Calculated properties

CuSbSe2 [R3m] | PET-OMat-S (machine-learned potential) | cell volume V (hexagonal axes): 318.9 Å³ | number of atoms in the cell: 12
Ca2OsO6 [P-3] | MACE-MPA-0 (machine-learned potential) | unit cell volume: 110.0 Å³ | number of atoms in the cell: 9
ZnBe2Se3 [Cmc21] | r²SCAN | unit-cell volume (Z = 4): 453.1 Å³ | volume per atom: 18.88 Å³
Au14MnSb [Amm2] | r²SCAN | unit-cell volume: 571.5 Å³ | number of formula units Z: 2